{"compound": "o-P₂O₅", "system": "300 K", "method": "r²SCAN", "third- to second-order force ratio F3/F2 in percent at classical thermal displacements": 13}